First-principles data

According to DFT (r2SCAN), TiAu4Zn5 (space group P4/mmm) has an optical absorption per unit volume of a small spherical particle in water between 400 and 700 nm of 16 μm²/μm³ and an optical absorption per unit volume of a small spherical particle in water between 700 and 1350 nm of 3.5 μm²/μm³. At the DFT (r2SCAN) level, CsMoO4Rb (space group P2_1/m) shows a closest Mo–O contact distance of 1.76 angstrom, a closest Rb–O contact distance of 2.88 angstrom and a closest Cs–O contact distance of 3.18 angstrom. At the r2SCAN+rVV10 level, AsSe6Y3 (space group Cmc2_1) shows an electron effective mass of 0.65 m₀. At the DFT (r2SCAN) level, AuCu8Se6 (space group R-3) shows a mean Bader charge on copper atoms of 0.33 e, a mean Bader charge on gold atoms of 0.21 e and a mean Bader charge on selenium atoms of -0.48 e. According to DFT (PBEsol), CsGaTe2 (space group C2/c) has a lowest optical phonon frequency at Γ (imaginary shown as negative) of 17.56 cm-1, a ⟨ε∞⟩ of 6.002 and an isotropically averaged refractive index n(λ → ∞) of 2.450. According to hybrid DFT (HSE06), FrAgF3 (space group I4/mcm) has a largest sphere-integrated Ag moment magnitude of 0.57 μB and a largest sphere-integrated F moment magnitude of 0.10 μB. According to DFT (r2SCAN), ScY (space group Cm) has a g(EF) of 0.80 per eV per atom. At the DFT (PBEsol) level, Al2CuNiTi2Zn2 (space group P-4m2) shows a resistivity ρ at 300 K of 47.7 μΩ cm. At the hybrid DFT (HSE06) level, the (100) surface of Sr2MgBi2 (space group Cmc21) (9.7 Å film) shows a surface energy σ of 0.70 J/m^2. At the DFT (r2SCAN) level, Sc5Sb4S (space group I4/mmm) shows a hyperbolic window width ΔE of 0.00 eV, a CIE 1976 a,b chroma of 1, a CIE 1976 lightness (L*) of 71, a redness (a*) of 0.00, a b* value of 1 and a plasma energy (minimum over polarisation directions) of 1.97 eV. At the PET-OMat-S (machine-learned potential) level, Cu3Si4 (space group I4/mmm) shows a lowest optical phonon frequency at Γ (imaginary shown as negative) of 27.57 cm-1. At the DFT (r2SCAN) level, Cu2O4W (space group P-1) shows a phonon contribution to the Helmholtz free energy (T = 50 K) of 62 meV/atom, a phonon contribution to the Helmholtz free energy (T = 100 K) of 59 meV/atom, a phonon contribution to the Helmholtz free energy (T = 200 K) of 46 meV/atom, a phonon contribution to the Helmholtz free energy (T = 298 K) of 24 meV/atom, a phonon contribution to the Helmholtz free energy (T = 600 K) of -79 meV/atom and a phonon contribution to the Helmholtz free energy (T = 1000 K) of -270 meV/atom.